La5Sb3 (P6_3/mcm, no. 193)
functional: PET-OMAD-S (machine-learned potential)
cell volume (Z = 2): 508.7 Å³

WMo3S8 (Pmm2)
functional: GFN1-xTB (tight binding)
remark: doubtful: it relaxed to a cell whose proportions differ from the given one's by over 8%
cell volume: 210.9 Å³
number of formula units Z: 1
volume per atom: 17.57 Å³

HfTi2SnS8 (P3m1)
functional: rVV10
cell volume (Z = 1): 260.6 Å³

Ca3PbH2 (Cmcm)
functional: DFT-PBEsol
cell volume (24 atoms): 516.2 Å³

LiZn5Ti12O30 (Amm2)
functional: DFT-r2SCAN
cell volume (96 atoms): 1094 Å³

C13H11NO (P-1, no. 2)
functional: r2SCAN+rVV10
cell volume (Z = 2): 457.1 Å³

h-scandium nitride
functional: SevenNet-l3i5 (machine-learned potential)
cell volume: 54.42 Å³
number of atoms in the cell: 4
volume per atom: 13.60 Å³

magnesium molybdate (MgMoO4) (I4_1/a, no. 88)
functional: DFT-HSE06
cell volume: 263.8 Å³
number of formula units Z: 4
volume per atom: 10.99 Å³

CsAgO (Cmcm)
functional: DFT-PBE
cell volume: 384.7 Å³
number of atoms in the cell: 12

AlCu6Mg (Amm2, no. 38)
functional: PET-OMAD-S (machine-learned potential)
cell volume: 197.9 Å³
number of atoms in the cell: 16

AuBa2O3 (C2/m, no. 12)
functional: DFT-r2SCAN
cell volume: 450.2 Å³
number of atoms in the cell: 24

Tl16AlGa (C2/m)
functional: DFT-HSE06
cell volume (36 atoms): 1046 Å³

WNi2Fe (P4/mmm, no. 123)
functional: MACE-MPA-0 (machine-learned potential)
cell volume: 47.52 Å³
number of formula units Z: 1
volume per atom: 11.88 Å³

AuHfGeSi (P4/nmm, no. 129)
functional: revTPSS
cell volume: 135.6 Å³
number of formula units Z: 2
volume per atom: 16.95 Å³

Sn3TiS4TeSe3 (Cm, no. 8)
functional: PET-OMAD-S (machine-learned potential)
cell volume (24 atoms): 585.6 Å³

CuK4CsO2Se (P4/mmm, no. 123)
functional: r2SCAN+D3(BJ)-ATM
cell volume (Z = 1): 257.4 Å³